Calculated properties

r²SCAN+rVV10 gives Cu₃Au(111) on LaAlO₃(101̄0) (remark: this method failed a lab check: a work of adhesion's change between two substrates) a work of separation W_sep of 0.90 J m-2, an adhesion energy Wad (capped at twice the metal's surface energy) of 0.90 J m-2 and an equilibrium wetting angle θeq of 117 °.
r²SCAN+rVV10 gives Ca₃PN(110) (Pm3̄m) with a RuSi(110) (P2₁3) overlayer a work of separation W_sep of 2.41 J m-2, a shortest nearest-neighbour distance across the interface of 1.73 Å and an interface dipole potential step ΔV of 3.54 eV.
r²SCAN+rVV10 gives Zn₂SiO₄(213̄1) (R3̄) with a Ta(110) (Im3̄m) overlayer (remark: this method failed a lab check: work of separation) a work of separation W_sep of 2.57 J m-2.
r²SCAN+rVV10 gives Zn(0001) on Hf-terminated SrHfO₃(010) (remark: this method failed a lab check: a work of adhesion's change between two substrates) a work of separation W_sep of 0.810 J m-2, an adhesion energy Wad (capped at twice the metal's surface energy) of 0.811 J m-2 and an equilibrium wetting angle θeq of 66.1 °.
r²SCAN+rVV10 gives InP(110) (F4̄3m) with a Cu₂CdSiTe₄(001) (I4̄2m) overlayer a work of separation W_sep of 0.560 J m-2, a shortest nearest-neighbour distance across the interface of 2.20 Å and an interface dipole potential step ΔV of -0.0508 eV.
r²SCAN+rVV10 predicts that LiZnP(110) (F4̄3m) with a Sc₄C₃(110) (I4̄3d) overlayer has a work of separation W_sep of 1.79 J m-2, a shortest nearest-neighbour distance across the interface of 1.85 Å and an interface dipole potential step ΔV of -1.06 eV.
r²SCAN+rVV10 predicts that TbAs(100) (Fm3̄m) with a Cu₃Al(021) (Pmmn) overlayer has a work of separation W_sep of 1.87 J m-2, a shortest nearest-neighbour distance across the interface of 2.37 Å and a contact potential difference (CPD) of 0.74 eV.
r²SCAN+rVV10 gives KI(100) (Fm3̄m) with an Al(100) (Fm3̄m) overlayer (remark: this method failed a lab check: work of separation) a work of separation W_sep of 0.267 J m-2.